DFT results

CaSiO2(OH)2 (Fdd2)
functional: r²SCAN+rVV10
volume of the conventional unit cell: 614.4 Å³
number of atoms in the cell: 64

SrCa3Zn2W2O12 (P1)
functional: PET-OMAD-S (machine-learned potential)
volume of the conventional unit cell (20 atoms): 235.8 Å³

BaSrAg4Ge2Si2 (Amm2)
functional: r²SCAN+rVV10
volume of the conventional unit cell: 425.5 Å³
number of formula units Z: 2
volume per atom: 21.27 Å³

In3AlO6 (R-3)
functional: HSE06
volume of the conventional unit cell (hexagonal axes): 706.2 Å³
number of formula units Z: 6

Ta7Bi (Pm-3)
functional: r²SCAN
volume of the conventional unit cell (Z = 1): 150.6 Å³
volume per atom: 18.82 Å³

Ta2Se3 (P21/m)
functional: HSE06
volume of the conventional unit cell (10 atoms): 199.5 Å³

KRbLiHgF6 (F-43m)
functional: r²SCAN-L
volume of the conventional unit cell: 592.2 Å³
number of formula units Z: 4

GaSc4Al2N7 (I4mm)
functional: PBE
volume of the conventional unit cell: 295.5 Å³
number of atoms in the cell: 28

ordered Sn0.5Si0.125Ge0.375 (R3m)
functional: PBEsol
volume of the conventional unit cell (hexagonal axes): 677.0 Å³
number of atoms in the cell: 24

MgFe2SiO6 (P-1)
functional: PBE
volume of the conventional unit cell: 217.0 Å³
number of formula units Z: 2

Co4Ni3Al7 (P3m1)
functional: SevenNet-l3i5 (machine-learned potential)
volume of the conventional unit cell: 181.3 Å³
number of atoms in the cell: 14
volume per atom: 12.95 Å³

titanic chloride (TiCl4) (P21/c)
functional: PET-OMat (a learned potential that was trained on PBE), at its own relaxed structure and not DFT's
volume of the conventional unit cell (Z = 4): 772.4 Å³

BaPdZnAl (R3m)
functional: r²SCAN
volume of the conventional unit cell (hexagonal axes, Z = 3): 298.6 Å³

CsPrS2 (P63/mmc)
functional: PBE
volume of the conventional unit cell (8 atoms): 257.4 Å³

FeWCl6 (C2/c)
functional: r²SCAN+U+rVV10
volume of the conventional unit cell (Z = 4): 774.4 Å³

tetragonal tungstic oxide (P4/ncc)
functional: PBE
volume of the conventional unit cell (Z = 4): 227.3 Å³

Ho2SmLa2Co15 (P4/mmm)
functional: PBE
volume of the conventional unit cell (20 atoms): 317.4 Å³

orthorhombic perovskite potassium niobium oxide
functional: PBEsol
volume of the conventional unit cell: 128.4 Å³
number of atoms in the cell: 10
volume per atom: 12.84 Å³

GaAl4As3N2 (R3m)
functional: PBEsol
volume of the conventional unit cell (hexagonal axes, Z = 3): 526.9 Å³

Sc6RuCo (I4/mmm)
functional: MACE-MPA-0 (machine-learned potential)
volume of the conventional unit cell (16 atoms): 329.5 Å³
volume per atom: 20.59 Å³

Sr2LaCu2Si2S (R-3m)
functional: r²SCAN
volume of the conventional unit cell (hexagonal axes): 561.4 Å³
number of atoms in the cell: 24

Ir2Zn (Cm)
functional: r²SCAN
volume of the conventional unit cell (Z = 4): 167.8 Å³

carborundum (SiC) (P21)
functional: r²SCAN
volume of the conventional unit cell (Z = 28): 584.6 Å³

Y2SiI2 (R-3m)
functional: rev-vdW-DF2
volume of the conventional unit cell (hexagonal axes): 476.6 Å³
number of formula units Z: 3
volume per atom: 31.77 Å³